Computed values

* monoclinic Ga₂TeS₂ [Cc], 600 K: r²SCAN+rVV10 50% quantile of the κ_L-weighted phonon frequency distribution for a 100 nm grain size 40 cm⁻¹, 90% quantile of the κ_L-weighted phonon frequency distribution for a 100 nm grain size 74 cm⁻¹